DFT results

tetragonal FeCo$_{5}$Ga$_{4}$ [P4/mmm] by PBEsol → 300 K current-weighted mean free path of conduction electrons 19 nm, conductivity spin polarization (σ$_{maj}$ − σ$_{min}$)/(σ$_{maj}$ + σ$_{min}$) 38 %